formula & space group & method & C44 [GPa] & Poisson's ratio (Voigt–Reuss–Hill average) & polycrystalline longitudinal sound velocity [km s⁻¹] & v_t (polycrystal) [km s⁻¹] & Debye temperature Θ_D from the average sound velocity [K] \\
\hline
Nb4C3N & P4/mmm & PET-MAD-S 1.6 (machine-learned potential) & 82.64 & 0.291 & 7.177 & 3.899 & 577.8 \\